{"formula": "CsPa3O2N4", "sg": "P4/mmm", "xc": "r²SCAN+rVV10", "net magnetic moment [μB per atom]": 0.00}